Formula, Space group, Case, Method, Longest Cu bond length in the first coordination shell [Å], Strain component in the direction normal to (010) [%]
orthorhombic Ga2Cu3Ni3, Pmmm, biaxially strained by -1.5% in the (010) plane, r2SCAN, 2.583, 1.677